Calculated properties

formula, symmetry, method, result
CaTaN2, R-3m, DFT (PBEsol), volume of the unit cell (hexagonal axes) 141.5 Å³; number of atoms in the cell 12
V2Cu2C, R-3m, r²SCAN+D3(BJ)-ATM, "cell volume V (hexagonal axes, 15 atoms) 170.7 Å³"
Ag2HgSnS2Se2, Fmm2, optB88-vdW, cell volume (Z = 4) 880.2 Å³; volume per atom 27.51 Å³
B1 KBr, -, DFT (PBE), cell volume V (8 atoms) 304.8 Å³; volume per atom 38.09 Å³
SnS, P63mc, r²SCAN+rVV10, unit-cell volume (8 atoms) 209.8 Å³
L12 YIn3, -, SCAN, unit-cell volume (4 atoms) 96.66 Å³
La4MgMo2O12, R-3, r²SCAN+U, unit cell volume (hexagonal axes) 718.8 Å³; number of formula units Z 3
AgCu5AlSn, R3m, PET-OMat-S (machine-learned potential), volume of the unit cell (hexagonal axes) 347.7 Å³; number of atoms in the cell 24
HgMn3STe3, C2, DFT (r2SCAN), cell volume (16 atoms) 475.1 Å³
KLiTa2O6, Cmmm, rSCAN, unit cell volume 247.1 Å³; number of formula units Z 2
CdMnSSe, Pmm2, SevenNet-l3i5 (machine-learned potential), cell volume 208.1 Å³; number of formula units Z 2
LiLu2CuTe4, P3m1, DFT (r2SCAN), conventional cell volume 230.7 Å³; number of atoms in the cell 8